First-principles data

Within GGA-PBEsol, In2SeBr2Cl2 [#69] is found to have a unit cell volume of 863.4 Å³, a number of formula units Z of 4 and a volume per atom of 30.84 Å³.

Within MACE-MPA-0 (machine-learned potential), the Ti-In compound TiIn [#123] is found to have a unit cell volume (Z = 1) of 38.15 Å³.

CdZnNi2Pt2O8 [#20] was studied in r2SCAN+U, where its unit cell volume equals 646.8 Å³ and its number of formula units Z equals 4.

Within GGA-PBEsol, palladium indium antimonide (PdInSb4) [#123] is found to have a unit cell volume of 162.0 Å³, a number of formula units Z of 1 and a volume per atom of 27.00 Å³.

AlGa2B3N6 [#8] was studied in GGA-PBEsol, where its unit cell volume equals 202.5 Å³ and its number of formula units Z equals 2.

AlInGa4P4As2 [Cm] was studied in PET-MAD-S 1.6 (machine-learned potential), where its unit cell volume equals 526.3 Å³ and its number of atoms in the cell equals 24.

Within SevenNet-l3i5 (machine-learned potential), Na2Mn2CS [P4mm] (remark: doubtful: it relaxed to a cell whose proportions differ from the given one's by over 8%) is found to have a unit cell volume (Z = 1) of 114.8 Å³.

Within PET-MAD-S 1.6 (machine-learned potential), Mn [Fm-3m] is found to have a unit cell volume of 42.05 Å³, a number of atoms in the cell of 4 and a volume per atom of 10.51 Å³.